At the r²SCAN+U level, CdPuF6 (R-3m) shows a formation energy per atom of -3.29 eV/atom.
At the r²SCAN level, V₂TiC₃ (P-3m1, no. 164) (spin-orbit: if heavy) shows an Allen–Dynes logarithmic average frequency of 32.1 meV, a clean-limit London penetration depth (r2SCAN, with any spin-orbit correction) of 63 nm, an intrinsic coherence length ξ_0 (r²SCAN, SOC-corrected where applicable) of 21 nm, a superconducting gap variation across the Fermi surface (r2SCAN, SOC-corrected where applicable) of 39 % and a λ⟨ω²⟩ (r2SCAN, with any SOC correction) of 1430 meV².